* gallium tin telluride Ga2SnTe (space group I-42d, tetragonal), uniaxial strain ε = -1.5% along [100]: DFT-PBEsol volume 29.4 Å³/atom
* strontium actinium niobium oxide Sr2AcNbO6 (space group P21/c, monoclinic): DFT (r2SCAN) nearest-neighbour Nb–O distance 2.00 Å, nearest-neighbour Ac–O distance 2.45 Å, nearest-neighbour Sr–O distance 2.49 Å
* intermetallic Mo7Ir (space group Pm-3, cubic): DFT (r2SCAN) room-temperature resistivity 31.8 μΩ cm
* intermetallic Nb6Ti7 (space group R-3m, rhombohedral): hybrid DFT (HSE06) (remark: doubtful: it relaxed to a cell whose proportions differ from the given one's by over 8%) calculated bandgap 0.00 eV
* sodium praseodymium osmium oxide NaPr2OsO6 (space group P21/c, monoclinic), (001) facet, terminated by half a plane of Pr over O, from the bulk band edges: DFT (r2SCAN) (remark: 4f levels left out) valence band maximum below the vacuum level 2.80 eV
* C-type Y2O3, K on the Y site, site at 0 0 0, multiplicity 8, Wyckoff letter a: r²SCAN with HSE06 band edges (remark: further charges may be stable) N_unpaired (q = -1) 1, N_unpaired (q = -2) 0.00
* Ce2Fe2O3S2 (space group I4/mmm, tetragonal): DFT (r2SCAN) Fe-site Vzz -5.14 ×10²¹ V/m², iron electric field gradient (EFG) asymmetry parameter 0.37, S-site Vzz -3.63 ×10²¹ V/m², sulfur electric field gradient (EFG) asymmetry parameter 0.08, unsigned quadrupole coupling constant (QCC) of S 6.09 MHz, frequency of the uppermost S NQR line 3.05 MHz
* CaNi4C (space group P6/mmm): DFT (r2SCAN) unscreened plasma frequency 2.38 eV, Fermi-surface rms average of vF 2.10 ×10⁵ m/s, product of resistivity and mean free path 21.7 ×10⁻¹⁶ Ω m², plasma frequency along the direction where it is lowest 2.16 eV, ħω_p (max) 2.77 eV, resistivity scaling figure of merit ρλ for the best axis 14.9 ×10⁻¹⁶ Ω m²
* intermetallic YSc2Fe (space group P4/mmm, tetragonal): r²SCAN with spin–orbit coupling mL(Sc) with spins along the c direction -0.003 μB, local orbital moment on Sc for spin quantisation along the a axis -0.003 μB
* Ni2GeO6 (space group C2/m): r²SCAN+rVV10 avg. distance from Ni to its 6 NNs 1.863 Å
* BaFe2(PO4)2 (space group P1), Ba 3d5/2 core level: r²SCAN+U binding energy below the valence band edge 778.66 eV
* Ni3Rh3Ir2 (space group C2/m): DFT (r2SCAN) elastic stiffness constant C46 4.6 GPa
* intermetallic Ni3Al2 (space group P63/mmc, hexagonal): DFT (r2SCAN) density of states at the Fermi level 0.23 per eV per atom
* Mg4AuHg3 (space group P4/mmm): DFT (r2SCAN) bulk modulus 63 GPa
* K2ZnBr3Cl (space group P21/m): r²SCAN+rVV10 energy above hull (E_hull) 5 meV/atom, atomization energy per atom 3.01 eV/atom, calculated density 3.23 g/cm³
* intermetallic CuInGa2 (space group Cmcm, orthorhombic): DFT (r2SCAN) density of states at the Fermi level 0.37 per eV per atom